Computed values

When MgCd4TeS4 (I-4, tetragonal) is calculated with r²SCAN+rVV10, the net moment is 0.00 μB per formula unit.

We ran hybrid DFT (HSE06) on Ga2VO4 (Imma, orthorhombic) and found that its net moment is 0.00 μB per formula unit.

We ran DFT (r2SCAN) on Au4AlS2 (P-3, trigonal) and found that its net moment is 0.00 μB per formula unit.

When Zn2TiON2 (P2_1, monoclinic) is calculated with DFT (r2SCAN), the net moment is 0.00 μB per formula unit.

When Na7Be8MnSiO4(AsO4)7 (P1, triclinic) is calculated with DFT (r2SCAN) (remark: the magnetic order is undecided), the net moment is 5.00 μB per formula unit.

When ZnCoF4 (P2_1/c, monoclinic) is calculated with r²SCAN+U, the net moment is 0.00 μB per formula unit.

We ran r²SCAN+U on Zn4Cr3P8O28Te (P1, triclinic) (remark: the magnetic order is undecided) and found that its net moment is 4.00 μB per formula unit.

When monocalcium ferrite (Cmcm, orthorhombic) is calculated with r²SCAN+U+rVV10, the net moment is 0.00 μB per formula unit.

We ran optB88-vdW on FeCo6Ni5 (P3m1, trigonal) (remark: another spin order may be lower) and found that its net moment is 15.01 μB per formula unit.

We ran HSE06+D3 on hexavanadium tridecaoxide (C2/m, monoclinic) and found that its net moment is 4.00 μB per formula unit.

We ran hybrid DFT (HSE06) on CsCoO2 (I-42d, tetragonal) and found that its net moment is 0.00 μB per formula unit.

When KTlCu2F6 (I422) is calculated with r²SCAN+U, the net moment is 0.00 μB per formula unit.

When TiCo2 (P6_3/mmc, hexagonal) is calculated with WC, the net moment is 0.63 μB per formula unit.

We ran DFT (r2SCAN) on Tl5Fe8Te10 (I4/m, tetragonal) and found that its net moment is 0.00 μB per formula unit.

We ran hybrid DFT (HSE06) on CuBe18BSe20 (P2, monoclinic) and found that its net moment is 0.00 μB per formula unit.

We ran DFT (r2SCAN) on KNiUS4 (P2_1/m, monoclinic) and found that its net moment is 0.00 μB per formula unit.